| crystal | space group | functional | remark | result |
|---|---|---|---|---|
| HfO₁₆Pb₄Ti₃ | No. 13 | r2SCAN+rVV10 | - | density 8.17 g/cm³; energy above competing phases 22 meV/atom; cohesive energy 5.55 eV/atom |
| MnO₃Pb | No. 15 | r²SCAN | - | density 8.79 g/cm³; energy above competing phases 85 meV/atom; cohesive energy 4.60 eV/atom |
| Ca₄PbSnTe₆ | No. 12 | HSE06 | - | density 5.250 g/cm³; mean distance to the nearest neighbour 3.189 Å; lattice constant a 7.843 Å; lattice constant b 13.65 Å; lattice constant c 7.844 Å; β of the conventional cell 109.4 ° |
| Bi2O2S | Pnnm | r2SCAN+rVV10 | - | density 9.09 g/cm³; energy above competing phases -45 meV/atom; cohesive energy 3.89 eV/atom |
| F₃InMg | No. 221 | HSE06 | - | density 4.739 g/cm³; mean distance to the nearest neighbour 2.218 Å; lattice constant a 4.096 Å; mean distance from the Mg site to its 6 nearest neighbours 2.048 Å |
| amorphous 75TiO₂-25Ta₂O₅ (mol%) | - | r2SCAN+rVV10 | a learned potential made the glass | density 5.65 g/cm³ |
| Co₄Ir₃ | No. 71 | r²SCAN | - | density 15.4 g/cm³ |
| AsNiTb | No. 187 | r²SCAN | - | density 8.86 g/cm³; energy above competing phases 37 meV/atom; states at Fermi level 0.49 per eV per atom |